compound  theory  remark  E_v(CuGaTe₂) - E_v(AgInSe₂) [eV]  E_c(CuGaTe₂) - E_c(AgInSe₂) [eV]
I-42d CuGaTe₂(103)/I-42d AgInSe₂(103), fit 2  r²SCAN+rVV10 with HSE06 band edges  not checked against measurements  0.69  1.01